Calculated properties

Within r2SCAN, scandium nickel indium silicide (Sc₄Ni₂In₃Si) [Pmc2₁] is found to have a cell volume V of 382.8 Å³, a number of atoms in the cell of 20 and a volume per atom of 19.14 Å³.
HfSi₃O₈ [C2] was studied in MACE-MPA-0 (machine-learned potential), where its cell volume V (24 atoms) equals 410.3 Å³.
intermetallic AlCu [P4/nmm] was studied in SevenNet-0 (machine-learned potential), where its cell volume V (Z = 2) equals 54.02 Å³.
Within MACE-MPA-0 (machine-learned potential), LaYTa2O8 [C2] is found to have a cell volume V of 320.3 Å³ and a number of formula units Z of 2.
Within PBEsol, beryllium zinc selenide (BeZnSe₂) [Pmc2₁] is found to have a cell volume V of 156.4 Å³, a number of formula units Z of 2 and a volume per atom of 19.54 Å³.
Ti₂VMn₅Co₄Ge₄ [P4̄2m] was studied in r2SCAN, where its cell volume V (16 atoms) equals 191.8 Å³ and its volume per atom equals 11.99 Å³.
lithium magnesium silicide (Li₂Mg₃Si₂) [R3m] was studied in HSE06, where its cell volume V (hexagonal axes) equals 382.8 Å³ and its number of formula units Z equals 3.
Within r2SCAN, MgAlO(PO₄) [P2₁/c] is found to have a cell volume V of 396.8 Å³ and a number of atoms in the cell of 32.
Mn4NiAl5 [P4/mmm] was studied in PBEsol, where its cell volume V equals 125.0 Å³, its number of formula units Z equals 1 and its volume per atom equals 12.50 Å³.
Within r2SCAN, scandium molybdenum nitride (ScMo₂N₃) [P6₃/mcm] is found to have a cell volume V of 246.5 Å³ and a number of atoms in the cell of 24.
Within r2SCAN, rock-salt tin monotelluride is found to have a cell volume V of 257.0 Å³, a number of atoms in the cell of 8 and a volume per atom of 32.13 Å³.
Within r2SCAN, lead cadmium tin selenide (PbCdSn₂Se₄) [Imma] is found to have a cell volume V (32 atoms) of 858.1 Å³.